DFT results

| Crystal | Space group | System | Theory | Result |
|---|---|---|---|---|
| hexagonal ScAuSi | #189 | - | r2SCAN | worst-axis ρ_0λ 97.4 ×10⁻¹⁶ Ω m² |
| orthorhombic ordered Sn₀.₅Ge₀.₅O₂ | #65 | mobile electrons | HSE06+SOC | thermoelectric power at 900 K and a carrier density of 1e+18 cm⁻³ -454 μV/K; thermoelectric power at 900 K and a carrier density of 1e+19 cm⁻³ -260 μV/K; thermoelectric power at 900 K and a carrier density of 1e+20 cm⁻³ -98 μV/K |
| rhombohedral RaB₂H₆ | #160 | - | HSE06 | computed E_g 4.81 eV |
| thortveitite-type Sc₂Si₂O₇ | - | phosphorus atom occupying a silicon lattice site, under the most favorable growth conditions for the defect | r2SCAN with HSE06 band edges | defect formation energy at mid-gap -0.34 eV |